Mg5HgO6 (C2/m) / DFT (PBE) / volume of the unit cell: 253.9 Å³ / number of formula units Z: 2
BaCdOS (Cmcm) / MACE-MPA-0 (machine-learned potential) / volume of the conventional unit cell (16 atoms): 359.2 Å³ / volume per atom: 22.45 Å³
BSb (F-43m) / r²SCAN+D3(BJ) / cell volume V: 141.8 Å³ / number of atoms in the cell: 8 / volume per atom: 17.73 Å³
V-Ga-Al compound V$_4$GaAl$_3$ (C2/m) / DFT (r2SCAN) / cell volume (16 atoms): 230.7 Å³
NaBaP3O9 (P212121) / AM05 / unit-cell volume: 814.8 Å³ / number of formula units Z: 4
La$_6$As$_3$P (Cm) / hybrid DFT (HSE06) / volume of the unit cell: 667.3 Å³ / number of atoms in the cell: 20
ZrFeNiSi2 (I-4m2) / DFT (r2SCAN) / unit cell volume: 134.8 Å³ / number of atoms in the cell: 10
vanadium(III) nitride (P$\bar{6}$2m) / PET-MAD-S 1.6 (machine-learned potential) / volume of the conventional unit cell: 55.56 Å³ / number of formula units Z: 3